Computed values

We ran DFT (r2SCAN) on hexagonal barium platinate (P63mc, No. 186) and found that its volume of the conventional unit cell is 156.5 Å³ and its number of atoms in the cell is 10.
We ran MACE-MPA-0 (machine-learned potential) on Ca$_{2}$PtO$_{4}$ (#55) and found that its volume of the conventional unit cell is 180.2 Å³, its number of atoms in the cell is 14 and its volume per atom is 12.87 Å³.
We ran DFT (PBE) on Sb (#229) and found that its volume of the conventional unit cell is 54.20 Å³, its number of atoms in the cell is 2 and its volume per atom is 27.10 Å³.
When CsAgO (#63) is calculated with DFT (r2SCAN), the volume of the conventional unit cell (Z = 4) is 359.6 Å³.
We ran DFT (r2SCAN) on ZrTi2VSi8 (Pmm2) and found that its volume of the conventional unit cell (12 atoms) is 174.0 Å³ and its volume per atom is 14.50 Å³.
We ran MACE-MPA-0 (machine-learned potential) on Li$_{2}$SnGeAs$_{2}$ (#1) and found that its volume of the conventional unit cell is 125.0 Å³ and its number of formula units Z is 1.
We ran PET-MAD-S 1.6 (machine-learned potential) on LaYO3 (Imma) and found that its volume of the conventional unit cell (20 atoms) is 309.7 Å³.
When La$_{2}$CoCuC (#123) is calculated with DFT (r2SCAN), the volume of the conventional unit cell (5 atoms) is 102.5 Å³.